Q: What does SevenNet-0 (machine-learned potential) give for tetragonal ZrK2F4Br2 in I4/mmm, No. 139?
A: The unit-cell volume is 463.7 Å³ and the number of atoms in the cell is 18.

Q: What does MACE-MPA-0 (machine-learned potential) give for orthorhombic NbTi2 in Cmcm, No. 63?
A: The volume of the unit cell (Z = 4) is 210.1 Å³.

Task: estimate the GGA-PBEsol result for Sc4IrCu2In in R-3m.
Answer: unit cell volume (hexagonal axes, 24 atoms) 426.8 Å³

Q: What does PET-OMAD-S (machine-learned potential) give for cubic Bi4Cu3La3 in I-43d, No. 220?
A: The unit-cell volume is 990.0 Å³, the number of atoms in the cell is 40 and the volume per atom is 24.75 Å³.

Q: What does HSE give for tetragonal BeCaSi2As4 in I-4, No. 82?
A: The unit cell volume is 365.8 Å³ and the number of atoms in the cell is 16.

Task: estimate the N12 result for HfMnSb in P4/nmm.
Answer: unit cell volume (6 atoms) 106.1 Å³ and volume per atom 17.68 Å³

Task: estimate the r2SCAN+U result for Cu2TiTa3O11 in Cc.
Answer: unit cell volume 821.4 Å³ and number of atoms in the cell 68

Task: estimate the r2SCAN+rVV10 result for tetragonal Fe2BaGeSe6 in P4212, No. 90.
Answer: unit cell volume (Z = 8) 2308 Å³ and volume per atom 28.85 Å³

Task: estimate the RPBE result for orthorhombic Ir2GeSi in Pmn21, No. 31.
Answer: conventional cell volume 123.7 Å³, number of formula units Z 2 and volume per atom 15.47 Å³

Task: estimate the r²SCAN result for trigonal HgZn5Te6 in P31m, No. 157.
Answer: unit cell volume (Z = 1) 355.2 Å³

Task: estimate the r2SCAN+rVV10 result for rhombohedral Sn3Ge12Si in R3m, No. 160.
Answer: volume of the unit cell (hexagonal axes) 1183 Å³ and number of formula units Z 3

Task: estimate the r²SCAN result for Ba2NiLi in R3m.
Answer: unit cell volume (hexagonal axes, Z = 3) 448.2 Å³

Q: What does GGA-PBEsol give for orthorhombic CdNa in Pmmn, No. 59?
A: The conventional cell volume is 96.37 Å³ and the number of atoms in the cell is 4.

Q: What does r²SCAN give for hexagonal RhMoP2 in P63/mmc, No. 194?
A: The unit cell volume (Z = 2) is 115.6 Å³.

Q: What does HSE give for orthorhombic Co4ZrHf2Ge2Si2 in Immm, No. 71?
A: The volume of the unit cell is 308.5 Å³ and the number of formula units Z is 2.

Task: estimate the SevenNet-l3i5 (machine-learned potential) result for AgCu2SbTe4 in I-42m.
Answer: unit cell volume 486.9 Å³ and number of formula units Z 2